Calculated properties

rhombohedral Ag6SeF12 (R-3) was studied in r2SCAN, where its net spin moment equals 0.11 Bohr magnetons per atom. Within r2SCAN, tetragonal VAgAl2 (P4/mmm) is found to have an electronic density of states near the Fermi level (within about 0.2 eV) of 0.335 states/eV per atom, a Drude plasma energy ħω_p averaged over directions of 3.825 eV, a basal-plane Drude plasma energy ħω_p of 3.936 eV, an intraband plasma frequency ω_p (E ∥ c) of 3.593 eV, a ρ × λ (directional average) of 18.36 10⁻¹⁶ Ω m² and a resistivity–mean free path product in the basal plane of 17.00 10⁻¹⁶ Ω m². a molybdenum (100)/barium orthovanadate (01-12) Schottky contact was studied in r2SCAN+rVV10 with HSE06 band edges (remark: this method failed a lab check: a barrier's change between two metals on one substrate), where its n-type Schottky barrier equals 1.02 eV and its p-type Schottky barrier equals 4.32 eV. Experimentally, MoO3 (α) has a band gap of 3.0 eV (approximate, reported values vary from 2.7 to 3.2 eV). Within HSE06, beta′-MoO3 (remark: doubtful) is found to have a calculated maximum gap around the Fermi energy of 2.680 eV and a calculated energy of the lowest unoccupied state relative to the highest occupied state of 2.680 eV. tetragonal In3Bi (I4/mmm) was studied in r2SCAN+rVV10, where its unscreened intraband plasma energy equals 8.22 eV, its unscreened plasma energy (minimum over polarisation directions) equals 7.60 eV, its ħω of the lowest plasmon equals 11.20 eV, its LSPR quality factor −ε′/ε″ (λ = 633 nm) equals 1.2, its opaque-surface solar absorptance α_sol equals 18 % and its visible light transmittance of a 10 nm film equals 12 %. hexagonal Au10In3 (P6_3/m) was studied in r2SCAN, where its plasma frequency ω_p equals 6.97 eV, its rms band velocity at the Fermi level equals 10.9 ×10⁵ m/s, its ρλ equals 11.7 ×10⁻¹⁶ Ω m², its minimum unscreened plasma frequency equals 6.01 eV, its max. plasma freq. equals 8.56 eV and its resistivity × MFP along the best axis equals 8.29 ×10⁻¹⁶ Ω m². Within HSE06, tetragonal W3Si4 (I4/mmm) (under +3.38% shear between [110] and [001]) is found to have a calculated bandgap energy of 0.00 eV. Within r2SCAN+rVV10, orthorhombic AuInS2 (Ibam) is found to have an elastic modulus c44 of 5.8 GPa, an elastic modulus c55 of 13.4 GPa and an elastic modulus c66 of 16.8 GPa. Within evGW0@r2SCAN, LiIn5S4Se4 (P-42m) (-1% uniaxial strain along [110]) is found to have a calculated bandgap energy of 2.37 eV. Within r2SCAN, tetragonal CrNi4Cu (P4/mmm) is found to have a resistivity × MFP, worst axis of 15.0 ×10⁻¹⁶ Ω m² and a current spin polarization of 26 %. Within r2SCAN, tetragonal La2Ni4PdGa3 (P-4m2) (remark: metallic, and in good metals electrons carry most of the heat) is found to have a bulk modulus divided by modulus of rigidity of 4.46, a longitudinal wave speed c_L of 4.24 km/s, a transverse wave speed c_T of 1.76 km/s, an average sound velocity of 1.99 km/s, a Debye temperature T_D of 229 K and a κ_ph,min of 0.65 W m-1 K-1. Within r2SCAN, the amorphous zirconia/crystalline NbOs interface (remark: a learned potential made the glass) is found to have a work function Φ of the detached electrode of 4.285 eV and a W_sep (unrelaxed) of 3.702 J/m². Within HSE06, cubic ScAu4Al (F-43m) is found to have an electronic density of states near the Fermi level (within about 0.2 eV) of 0.157 states/eV per atom, a G_VRH of 38.95 GPa, a Young's modulus E in the Hill approximation of 106.1 GPa, an elastic tensor component C11 of 160.9 GPa, an elastic tensor component C12 of 112.0 GPa and an elastic tensor component C44 of 53.23 GPa. rhombohedral Ba12PdAu6 (R-3) was studied in r2SCAN, where its N(E_F) equals 0.79 per eV per atom. The vacancy–calcium complex (V_Al–Ca_Al) in alpha-Al2O3 was studied in HSE06 (remark: Ca_Al–v_Al(+3) can rearrange into a lower defect; the host may rearrange around Ca_Al–v_Al(+3); Ca_Al–v_Al can rearrange into a lower defect; v_Al(+2) can rearrange into a lower defect; the host may rearrange around v_Al(+2); v_Al can rearrange into a lower defect), where its association energy for Ca_Al^{+1} + V_Al^{+2} -> (Ca_Al–V_Al)^{+3} (isolated defects minus complex) equals 0.89 eV. Within r2SCAN with HSE06 band edges, a substitutional tantalum impurity at the titanium site in rhombohedral ordered PbZr0.5Ti0.5O3 (R3m) (at the chemical potential limit most favorable to the defect) (remark: further charges may be stable) is found to have a formation energy at the VBM for charge state +1 of -2.30 eV. orthorhombic BiCuZrS4 (Imma) was studied in r2SCAN, where its frequency of the most intense IR-active phonon equals 142 cm-1, its absolute infrared intensity of the most intense band equals 1236 km/mol, its infrared intensity sum equals 4371 km/mol and its largest ω_LO among the polar modes equals 336 cm-1. rhombohedral BiSc6O12 (R-3) was studied in r2SCAN, where its root-mean-square displacement of bismuth along the c axis at 298 K equals 0.062 angstrom, its u_rms of Bi perpendicular to c at 298 K equals 0.059 angstrom, its root-mean-square displacement of scandium along the c axis at 298 K equals 0.076 angstrom, its u_rms of Sc perpendicular to c at 298 K equals 0.080 angstrom, its root-mean-square displacement of oxygen along the c axis at 298 K equals 0.084 angstrom and its u_rms of O perpendicular to c at 298 K equals 0.092 angstrom. Within HSE06, orthorhombic Mg2Zn7InSbTeO16 (C222_1) is found to have a net spin moment of 0.00 Bohr magnetons per atom. trigonal AcPdTeO6 (P-31c) was studied in r2SCAN shifted to the HSE06 gap, where its calculated absorption onset energy minus bandgap equals 0.08 eV, its direct absorption coefficient at 589 nm equals 0.00 per μm and its ideal solar conversion efficiency of a 0.5 micron thick PV cell without phonon-assisted absorption equals 13.7 %. Within r2SCAN, tetragonal ZrTa2Ga4 (I4/mmm) is found to have a reflectivity at 450 nm of 51 %, a reflectivity at 550 nm of 46 %, a reflectivity at 633 nm of 53 % and a reflectivity at 650 nm of 54 %. Within r2SCAN+rVV10, triclinic Mg18GeSe6S13 (P1) is found to have a formation energy of -1.54 eV per atom. Within HSE06, MnSeI (Pmmn) is found to have a calculated energy gap for one spin direction of 2.73 eV. A substitutional magnesium impurity at the scandium site in rhombohedral Sc2O3 (R-3c) was studied in r2SCAN, against HSE06's band edges, where its trap depth of the deepest defect level, relative to the nearest band edge equals 1.05 eV, its defect acceptor level above the valence band edge equals 1.05 eV, its classical capture barrier equals 3.30 eV and its acceptor-related emission peak energy equals 3.86 eV. CB4Cl6O (R3m) (at 2 GPa) was studied in HSE06+BSE, where its E_b^exc of the direct-exciton ground state equals 1.974 eV and its index of refraction n at a wavelength of 589 nm accounting for electron-hole attraction equals 1.942. Within r2SCAN+U, monoclinic Pu2BrCl3 (C2/m) is found to have a magnitude of m_s(Pu) with SOC of 5.32 μ_B and a net spin moment with SOC of 11.73 μB per formula unit. Cs4Br2IClF4 (Amm2) was studied in HSE06, where its D_calc equals 3.921 g/cm^3, its mean distance to the closest neighbouring atom equals 2.617 angstrom, its lattice parameter a equals 6.148 angstrom, its length of lattice vector b equals 6.132 angstrom, its lattice constant c equals 20.89 angstrom and its average distance between each Cl atom and its closest neighbour equals 2.211 angstrom. a zinc germanium nitride (100)/boron subarsenide (01-12) junction was studied in r2SCAN+rVV10, where its work of separation equals 3.69 J/m², its minimum interfacial distance equals 1.55 angstrom and its interface dipole Δ equals -0.28 eV. Within r2SCAN, orthorhombic CaIrGa (Imma) is found to have a principal EFG component V_zz at the Ca site of 0.33 ×10²¹ V/m², an EFG asymmetry (Ca) of 0.21, a Ca quadrupolar coupling constant C_Q (absolute value) of 0.328 MHz, a highest nuclear quadrupole resonance frequency of calcium of 0.070 MHz, a principal EFG component V_zz at the Ga site of 9.92 ×10²¹ V/m² and an EFG asymmetry (Ga) of 0.41. Within r2SCAN+rVV10 with HSE06 band edges, a tin (100)/InGaAs2 (100) [zincblende (110)] Schottky contact (remark: this method failed a lab check: a barrier's change between two metals on one substrate) is found to have an n-type Schottky barrier of 0.11 eV and a p-type Schottky barrier of 0.45 eV. The fluorine–silicon complex (F_i–Si_Ga) in monoclinic InGaZnO4 (P2/m) (long-range-ordered alloy) was studied in HSE06 (remark: Si_Ga–F_i(0) can rearrange into a lower defect; Si_Ga–F_i can rearrange into a lower defect; F_i can rearrange into a lower defect), where its association energy for E_F = E_v + E_g/2 (isolated defects minus complex) equals 0.36 eV, its association energy for n-type limit, E_F = E_c (isolated defects minus complex) equals 0.36 eV and its association energy for neutral defects (isolated defects minus complex) equals 2.44 eV. Within r2SCAN+rVV10, triclinic MgGaAlTe3Se (P1) is found to have a hull distance of 27 meV per atom, an E_coh per atom of 3.41 eV per atom, a D_calc of 4.57 g/cm^3 and a formation energy E_f calculated with spin–orbit coupling (SOC) of -0.715 eV per atom.